| compound | space group | method | remark | result |
|---|---|---|---|---|
| AlNbC₂ | P3m1 | PET-OMat-S (machine-learned potential) | doubtful | formation enthalpy 0.02 eV/atom |
| RbFeCl₄ | R3 | r²SCAN+U+rVV10 | - | site magnetic moment (max.) 3.98 Bohr magnetons; μ_0M_s 0.00 T; lowest energy among non-FM spin configurations, referenced to FM -113 meV per magnetic atom |